First-principles data

formula	symmetry	functional	remark	result
tetragonal Yb₂Sb₄O₈BrCl	I4/mmm	DFT (r2SCAN)	-	unit cell volume 495.5 Å³; number of formula units Z 2
CrRu3	P63/mmc	hybrid DFT (HSE06)	-	unit cell volume (8 atoms) 102.0 Å³; volume per atom 12.75 Å³
wurtzite HgTe	P63mc	SevenNet-l3i5 (machine-learned potential)	-	unit cell volume (4 atoms) 148.1 Å³
orthorhombic Nb₄CN₃	Amm2	SevenNet-l3i5 (machine-learned potential)	-	unit cell volume (16 atoms) 179.7 Å³
tetragonal Mn₃Co₄Sn	I4/mmm	DFT (PBEsol)	-	unit cell volume (Z = 2) 191.6 Å³
monoclinic Na₅Co₂OsO₈	C2/m	DFT (r2SCAN)	-	unit cell volume 329.3 Å³; number of atoms in the cell 32
monoclinic RbBiGeS₄	P2₁/c	DFT (r2SCAN)	-	unit cell volume 794.4 Å³; number of formula units Z 4
tetragonal Hf₃CuAu₂In₃	I4̄m2	DFT (r2SCAN)	-	unit cell volume (18 atoms) 383.8 Å³; volume per atom 21.32 Å³
trigonal Ba₂NiF₆	P3̄m1	DFT (r2SCAN)	-	unit cell volume 128.7 Å³; number of formula units Z 1
tetragonal Ce₂NiN₂	I4/mmm	DFT (r2SCAN)	-	unit cell volume (Z = 2) 153.6 Å³; volume per atom 15.36 Å³
BaMn2P2	P-3m1	DFT (r2SCAN)	doubtful: it relaxed to a cell whose proportions differ from the given one's by over 8%	unit cell volume 118.9 Å³; number of formula units Z 1
monoclinic Pd₄CuAuSn₄	C2/m	MACE-MPA-0 (machine-learned potential)	-	unit cell volume 393.6 Å³; number of formula units Z 2